Computed values

Within r²SCAN, VIrRh4 (Cmmm) is found to have a bulk elastic modulus of 288 GPa. K3Na2TlBr6 (C2/m) was studied in r²SCAN+rVV10, where its K 3p electron count per atom (filled states) equals 6.0, its occupied K 3p band center relative to the valence band maximum equals -12.40 eV, its Tl 6s electron count per atom (filled states) equals 1.9, its occupied Tl 6s band center relative to the valence band maximum equals -3.28 eV, its Tl 6p electron count per atom (filled states) equals 0.9 and its Br 4p electron count per atom (filled states) equals 5.7. Within r²SCAN+U, the (010) surface of Ca2MnHfO6 (P21/c) (ending in O over O and Ca) is found to have a theoretical band gap energy at the crystal face of 1.66 eV. MnICl3 (P2_1/c) was studied in r²SCAN+U+rVV10, where its unsigned quadrupole coupling constant (QCC) of I equals 2054 MHz and its highest zero-field quadrupole resonance frequency of the I nuclei equals 608 MHz. SrZnAl2S5 (Pna2_1) was studied in r²SCAN, where its E_compound − E_competing phases equals 103 meV/atom and its cohesive energy equals 4.24 eV atom⁻¹. Cu2NbSi (Cmcm) was studied in LDA, where its magnetic moment per atom equals 0.00 μ_B/atom. Ba2CaSn2N2(20-1) (P2_1/m) was studied in r²SCAN, where its specific surface energy equals 0.54 J/m2. Eu2PdH4(001) (Pnma) (Eu termination above 2 H) was studied in r²SCAN, where its empty surface state depth below EC equals 0.20 eV and its scalar surface stress ½ Tr f (positive if tensile) equals 0.5 N/m. Within r²SCAN, IrPt2Au (R-3m) is found to have an imaginary part of the interband dielectric function at 3 eV of 13 and an imaginary part of the interband dielectric function at 5 eV of 4.8. Within r²SCAN, AcMg2In2 (I4/mmm) is found to have a 400–700 nm absorption cross section per volume of a sphere in water in the small-particle limit of 15 μm²/μm³ and a 700–1350 nm absorption cross section per volume of a sphere in water in the small-particle limit of 5.1 μm²/μm³. Within PBEsol, ScPb2NbO6 (Amm2) (remark: without LO-TO splitting) is found to have a highest optical phonon frequency at Γ of 733 cm⁻¹. C9H5NO3 (Pbcn) was studied in r²SCAN+rVV10 shifted to the HSE06 gap, where its refractive index extrapolated to infinite wavelength equals 1.86, its electronic dielectric constant equals 3.46, its n at 589 nm equals 1.96, its Δn(λ → ∞) equals 0.450, its optical anisotropy Δn (589 nm) equals 0.577 and its lowest photon energy with direct absorption coefficient α_dir ≥ 1 μm⁻¹ equals 2.70 eV. Tl2TiF6(01-11) (P-3m1) (2 F termination above F, from the bulk band edges) was studied in r²SCAN, where its valence band maximum below the vacuum level equals 8.26 eV. hexagonal WN(10-10) on top of monoclinic CuAl(001) was studied in r²SCAN+rVV10, where its ideal work of separation equals 2.25 J/m2, its smallest cross-interface atomic separation equals 1.92 Å and its work function difference (WN minus CuAl) equals 1.00 eV. Within r²SCAN, CdSnGeAsP (P1) (600 K) is found to have a frequency at 50% cumulative lattice thermal conductivity of 37 cm⁻¹ and a frequency at 90% cumulative lattice thermal conductivity of 86 cm⁻¹. Holes in C4H12N12Na2O6 (C2/m) was studied in HSE06 with spin–orbit coupling, where its S at carrier concentration 1e+18 cm⁻³ and T = 600 K equals 742 uV/K, its S at carrier concentration 1e+19 cm⁻³ and T = 600 K equals 543 uV/K, its S at carrier concentration 1e+20 cm⁻³ and T = 600 K equals 344 uV/K and its S at carrier concentration 1e+21 cm⁻³ and T = 600 K equals 142 uV/K. Mo2GaC MAX phase (uniaxial ε_[1-100] = +2%, ε⊥ = 0) was studied in HSE06, where its lowest optical phonon frequency at Γ (imaginary shown as negative) equals 78.88 cm⁻¹. Holes in ScGaO3 (R-3) was studied in r²SCAN with spin–orbit coupling, where its S at carrier concentration 1e+18 cm⁻³ and T = 300 K equals 788 uV/K, its S at carrier concentration 1e+19 cm⁻³ and T = 300 K equals 590 uV/K, its S at carrier concentration 1e+20 cm⁻³ and T = 300 K equals 392 uV/K and its S at carrier concentration 1e+21 cm⁻³ and T = 300 K equals 201 uV/K. Rb2Cu2TiS4 (P42/mcm) was studied in r²SCAN, where its elastic constant C11 equals 81.8 GPa, its elastic constant C12 equals 18.1 GPa, its elastic constant C13 equals 20.5 GPa, its elastic constant C33 equals 54.6 GPa, its elastic constant C44 equals 17.5 GPa and its elastic constant C66 equals 25.5 GPa. Within r²SCAN, LaCoAl3 (Pnma) is found to have a principal component of the electric field gradient at the lanthanum site of 13.6 ×10²¹ V/m², an asymmetry parameter of the electric field gradient at La of 0.17, an unsigned quadrupole coupling constant (QCC) of La of 67.9 MHz, a highest zero-field quadrupole resonance frequency of the La nuclei of 14.5 MHz, a principal component of the electric field gradient at the cobalt site of 1.96 ×10²¹ V/m² and an asymmetry parameter of the electric field gradient at Co of 0.93. Within r²SCAN+U+rVV10, Na2Li3Fe5O10 (Pna2_1) is found to have a volumetric mass density of 3.54 g/cc and an E_compound − E_competing phases of 38 meV/atom. Within r²SCAN+rVV10, demicheleite-(Br) (bismuth sulfide bromide) is found to have an average volume of bismuth atoms by Bader partitioning of 22.8 Å3, an average volume of sulfur atoms by Bader partitioning of 25.9 Å3 and an average volume of bromine atoms by Bader partitioning of 33.4 Å3. Within r²SCAN+rVV10, Ta2WTe2Se4 (P3m1) is found to have a magnetic moment per atom of 0.17 μ_B/atom. Within r²SCAN, benitoite-type KMgP3O9 is found to have a bulk elastic modulus of 64 GPa.